Simulation summary

| Formula | Symmetry | Method | Mean linear thermal expansion coefficient at 300 K [10⁻⁶/K] | Mean Grüneisen parameter at 300 K | Heat capacity at constant pressure at 300 K [J/(mol K)] | Entropy at 298.15 K [J/(mol K)] |
|---|---|---|---|---|---|---|
| B2 ScAl | Pm-3m | DFT (PBEsol) | 12.82 | 1.557 | 46.58 | 53.62 |
| MgBeSe2 | P-4m2, no. 115 | DFT (PBEsol) | 6.995 | 0.751 | 87.32 | 110.72 |